Computed values

Task: estimate the HSE06 result for KWF₆ (potassium tungsten fluoride) (P1̄).
Answer: computed Eg (direct) 2.09 eV

Q: What does r²SCAN+rVV10 give for CH₄N₅Cl (Cc)?
A: The C-site Vzz is 2.31 ×10²¹ V/m², the asymmetry parameter of the electric field gradient at C is 0.82, the Cl-site Vzz is -3.01 ×10²¹ V/m², the asymmetry parameter of the electric field gradient at Cl is 0.71, the magnitude of the Cl quadrupole coupling constant is 5.95 MHz and the highest zero-field quadrupole resonance frequency of the Cl nuclei is 3.21 MHz.

Q: What does r²SCAN with HSE06 band edges give for aluminum at the zinc position in KZn₂(BO₃)Cl₂ (R32) (remark: further charges may be stable)?
A: The luminescence band width at 300 K for capture of a hole by the defect with charge 0 is 0.82 eV.

Task: estimate the BLYP result for rock-salt LaTe (Fm-3m).
Answer: C33 113 GPa, C44 9.3 GPa and C66 9.3 GPa